| Crystal | Space group | Method | Plasma energy [eV] | Fermi velocity vF (rms) [×10⁵ m/s] | Product of resistivity and mean free path [×10⁻¹⁶ Ω m²] | Minimum plasma frequency [eV] | ωp,max [eV] | Resistivity × MFP along the best axis [×10⁻¹⁶ Ω m²] |
|---|---|---|---|---|---|---|---|---|
| Al7 Ca1 Cu5 | Imm2, no. 44 | DFT (r2SCAN) | 5.14 | 7.95 | 15.3 | 4.72 | 5.75 | 12.7 |